Calculated properties

When Cu3BrCl3 in P63/m is calculated with r²SCAN+rVV10, the energy above the convex hull is 39 meV per atom, the E_coh is 3.15 eV per atom, the D(EF) is 0.80 per eV per atom, the band-structure Sommerfeld coefficient γ_band is 13.23 mJ/(mol K²) and the ρ_calc is 3.70 g/cm3.
When YCr₂SiC in Cmcm, No. 63 is calculated with r²SCAN, the energy above the convex hull is 1 meV per atom, the E_coh is 5.10 eV per atom, the D(EF) is 0.41 per eV per atom, the band-structure Sommerfeld coefficient γ_band is 4.85 mJ/(mol K²) and the ρ_calc is 5.21 g/cm3.
We ran r²SCAN+rVV10 on the Ba-Au-Bi compound Ba₃Au₂Bi₄ in C2/m, No. 12 and found that its energy above the convex hull is 93 meV per atom, its E_coh is 3.51 eV per atom, its D(EF) is 0.35 per eV per atom, its band-structure Sommerfeld coefficient γ_band is 7.47 mJ/(mol K²), its ρ_calc is 8.72 g/cm3 and its formation energy E_f calculated with spin–orbit coupling (SOC) is -0.777 eV per atom.
We ran r²SCAN on BaMg2Zn2 in I4/mmm and found that its energy above the convex hull is 23 meV per atom, its E_coh is 1.83 eV per atom, its D(EF) is 0.69 per eV per atom, its band-structure Sommerfeld coefficient γ_band is 8.10 mJ/(mol K²) and its ρ_calc is 4.04 g/cm3.